First-principles data

We ran a learned potential, Reuss's bound at 300 K, on a structure that the potential relaxed and DFT didn't on Li2RhGa (F-43m) and found that its MLFF Reuss bound on the bulk modulus at T = 300 K is 81.9 GPa.